Computed values

SrBiFeTiO6 (R3)
functional: r2SCAN+U
mass-specific isochoric heat capacity at 298 K: 0.404 J g⁻¹ K⁻¹

ordered Al₂SSe₁.₅Te₀.₅ (Pm)
functional: r2SCAN+D3(BJ)
mean atomic volume: 22.4 Å³ per atom